Computed values

According to r²SCANh, monoclinic sodium iridate [C2/m] has a spin moment of iridium of 0.47 μ_B. In experiments on it, the ordered moment is 0.22 μB (for Ir, zigzag order, neutron diffraction).